[the study of doping limits (r2SCAN, against HSE06's band edges)] orthorhombic Hg₂CdSeS₂ (No. 44): p-type doping limit above the valence-band top = 0.18 eV, n-type doping limit below the conduction-band bottom = -0.81 eV